Calculated properties

## Ca1 Fe5 O7 (P21/m)
r2SCAN+U results
energy above hull (E_hull): 18 meV atom⁻¹
ρ: 5.12 g/cm3

## non-crystalline Ta2O5, sulfur at the tantalum position (S_Ta), avg. over sites
HSE06 hybrid DFT results
remark: this method failed its lab check; a learned potential made the glass
(+1/0) thermodynamic transition level above the valence band edge: 4.32 eV
(+1/0) thermodynamic transition level below the conduction band edge: 0.57 eV
(0/−1) thermodynamic transition level above the valence band edge: 1.70 eV
(0/−1) thermodynamic transition level below the conduction band edge: 3.18 eV
(+1/−1) thermodynamic transition level above the valence band edge: 3.01 eV
(+1/−1) thermodynamic transition level below the conduction band edge: 1.88 eV

## Cu3 Ni1 Pt1 (Imm2)
SevenNet-l3i5 (machine-learned potential) results
lowest zone-centre optic mode frequency (negative when imaginary): 66.66 cm-1

## C1 Nb4 P3 (P63/mmc), spin-orbit: if heavy
anisotropic Eliashberg theory in r2SCAN results
anisotropic Migdal–Eliashberg critical temperature Tc (r²SCAN, SOC-corrected where applicable): 0.0 K

## O25 P6 Si5 (R-3)
r2SCAN meta-GGA results
maximum phonon wavenumber: 1337 cm-1
⟨ωph⟩: 586 cm-1
TD derived from the average phonon frequency: 1125 K
largest phonon DOS gap: 204 cm-1
zero-point energy (ZPE): 109.1 meV atom⁻¹
constant-volume specific heat capacity at 298 K: 0.709 J/(g K)

## B2 Co2 N3 Sc3 (I4/mmm)
r2SCAN meta-GGA results
electric field gradient (EFG) Vzz at cobalt nuclei: 3.54 ×10²¹ V/m²
EFG asymmetry parameter η at the Co site: 0.00
absolute value of the nuclear quadrupole coupling constant of cobalt: 35.9 MHz
highest Co NQR frequency: 7.70 MHz
electric field gradient (EFG) Vzz at boron nuclei: -0.86 ×10²¹ V/m²
EFG asymmetry parameter η at the B site: 0.00

## PdAu5Zn6 (Cmmm)
r2SCAN meta-GGA results
L*: 86
a* coordinate in CIELAB color space: 10
b*: 13
metric chroma C*ab: 17

## Ag1 Au5 (P4/mmm)
r2SCAN meta-GGA results
N_4d(EF) of Ag in states/(eV·Ag atom): 0.043
N_5d(EF) of Au in states/(eV·Au atom): 0.083